Calculated properties

AuRbZn2 (R3m), spin-orbit: if heavy by Ziman's formula (on r²SCAN's electron-phonon coupling, with PBEsol's spin-orbit correction) => rise of the phonon-limited resistivity with temperature at 300 K in r2SCAN, with any correction for spin-orbit coupling 0.343 % per K
Li3CrF6 (Pna21) by HSE06 => magnetic moment 0.00 μB/atom
BCo2ScSi(100) surface (I4mm), slab thickness = 5.4 Å by GAM => density of states within about 0.2 eV of the Fermi level 0.746 states/eV per atom
Pt3Sb (I4/mmm) by r²SCAN => mean interband ε2 from 800 to 2500 nm 25
Br3Ca (P-1), in the unit cell of SrBr3 by PBEsol => lowest optical phonon at the zone centre (negative if imaginary) 36.64 cm⁻¹, mean electronic relative permittivity 4.404, long-wavelength refractive index (mean over directions) 2.099
Ac2BrNS (C2/m) by r²SCAN+rVV10 => nearest neighbours (Ac–N) 2.46 Å, nearest neighbours (Ac–S) 2.97 Å, nearest neighbours (Ac–Br) 3.27 Å
F6NaScV (P4_2nm) by r²SCAN+U => site moments (V) 2.29 μB
Li4O10V5 (P1) by HSE06 => calculated band gap 2.18 eV
Ga3GeSe3 (R3m) by r²SCAN+rVV10 => shear modulus 26 GPa, Young's modulus 66 GPa
MnRu2As (Fm-3m), (110) surface, 6.3 Å film by r²SCAN => magnetic moment 0.88 μB/atom
Ga2S3 (Imm2), S vacancy, site 2a at 0 0 0.24 by r²SCAN with HSE06 band edges => transition level above valence band (+2/0) 0.07 eV, transition level below conduction band (+2/0) 2.51 eV, transition level above valence band (0/-1) 2.05 eV, transition level below conduction band (0/-1) 0.53 eV, transition level above valence band (-1/-2) 2.14 eV, transition level below conduction band (-1/-2) 0.45 eV
jeremejevite Al6B5F3O15, absolute temperature 300 K by r²SCAN => frequency below which heat is carried in 100 nm grains (50%) 135 cm-1, frequency below which heat is carried in 100 nm grains (90%) 332 cm-1